- 1L-PtTeS/1L-PtTe2: r2SCAN+rVV10 (remark: unreliable, as it has next to no gap) E_bind 17.22 meV/Å², interfacial distance 3.281 Å, dipole-induced potential step at the interface 0.687 eV
- KAsTe2 (R3m): DFT (PBEsol) m_e* 0.11 m₀